Simulation summary

When Cs2Cd2SSe2 in C2/m (biaxial ε∥ = -2%, (100) plane) is calculated with DFT-HSE06, the distance from S to its farthest first-shell neighbor is 2.486 Å and the out-of-plane strain ε⊥ for the (100) orientation is 1.739 %.